Computed values

hybrid DFT (HSE06) predicts that TaAsO4 [Pnna] has a calculated least direct gap of 4.37 eV, a calculated band gap with spin-orbit coupling of 4.26 eV and a calculated least direct gap with spin-orbit coupling of 4.36 eV.
hybrid DFT (HSE06) predicts that As2Ca4S [I-42d] has a calculated least direct gap of 2.38 eV.
r2SCAN+U predicts that SrBiFeTiO6 [R3] has a calculated least direct gap of 2.54 eV and a calculated band gap with spin-orbit coupling of 2.37 eV.
hybrid DFT (HSE06) predicts that alpha-CuI2O6 has a calculated least direct gap of 3.73 eV and a calculated band gap with spin-orbit coupling of 3.70 eV.